First-principles data

* ZrHI3 in Ima2: r²SCAN+rVV10 electron effective mass m* 2.00 m_e
* zinc indium selenide in R3m: r²SCAN+rVV10 DOS effective mass md* of the conduction band 0.095 m_e, effective density of states in the conduction band at room temperature 7.3e+17 per cm³, energy difference between the first and second conduction bands 1.35 eV, mh* 0.75 m_e, density of states effective mass of holes 2.2 m_e, hole effective density of states (Nv) at room temperature 8e+19 per cm³